DFT results

When Ba3P4Zn2 (No. 12) is calculated with r²SCAN+rVV10, the net moment is 0.00 μB/atom.
We ran DFT-r2SCAN on Cr3GaN2 (No. 63) and found that its net moment is 0.00 μB/atom.
When Nb3O6Zr (No. 148) is calculated with DFT-HSE06, the net moment is 0.00 μB/atom.
We ran DFT-r2SCAN on MnRb2S6Sc2 (No. 12) and found that its net moment is 0.27 μB/atom.
When HfO5Zn3 (No. 57) is calculated with DFT-r2SCAN, the net moment is 0.00 μB/atom.
When pyrite-type MnTe2 (Pa-3) is calculated with revPBE+D3 (remark: D3 may have made this false; in its own antiferromagnetic order), the net moment is 0.00 μB/atom.
We ran DFT-r2SCAN on La5RuTe4 (No. 12) and found that its net moment is 0.00 μB/atom.
We ran DFT-PBEsol on AlCo3 (Pm-3m) (spins parallel) and found that its net moment is 0.94 μB/atom.
When CuS2Ti (No. 160) is calculated with DFT-r2SCAN, the net moment is 0.21 μB/atom.
When MnC6H2O4N2·2H2O (No. 2) is calculated with r²SCAN+rVV10, the net moment is 0.00 μB/atom.
When Au2Co3Ru4 (No. 42) is calculated with TM (remark: not the ground state), the net moment is 0.46 μB/atom.
When GdNi4B (P6/mmm) is calculated with DFT-r2SCAN, the net moment is 1.17 μB/atom. As measured, GdNi4B (P6/mmm) has a saturation moment per atom of 1.23 μB.
We ran DFT-r2SCAN on HfZr2Co4As4 (Pm) and found that its net moment is 0.00 μB/atom.
When GaGe2Ni6Sb (No. 14) is calculated with DFT-r2SCAN, the net moment is 0.00 μB/atom.
We ran r²SCAN+U on popovite (As2Cu5O10) and found that its net moment is 0.00 μB/atom.
We ran PBEsol+SOC on MoS4Se2V2 (No. 187) and found that its net moment is 0.17 μB/atom.
We ran DFT-r2SCAN on MgIn2O4 (R3m) and found that its net moment is 0.00 μB/atom.
When Pb4Te3Se (P2/c) is calculated with r²SCAN+rVV10, the net moment is 0.00 μB/atom.
We ran DFT-PBEsol on CaMnPH (P63mc) (on the lattice of CaCdPH) and found that its net moment is 1.18 μB/atom.
When KMnO9P3 (No. 146) is calculated with r²SCAN+U, the net moment is 0.00 μB/atom.
When Cr2MnV (No. 216) is calculated with DFT-r2SCAN, the net moment is 0.01 μB/atom.
When C9Co2LiTi9 (No. 123) is calculated with DFT-r2SCAN (remark: the magnetic order is undecided), the net moment is 0.00 μB/atom.
When Gd2S5Sn (No. 55) is calculated with DFT-r2SCAN, the net moment is 0.00 μB/atom.
When B2CoGaO6 (No. 148) (AFM, alternating (10-10) planes) is calculated with SOGGA11, the net moment is 0.00 μB/atom.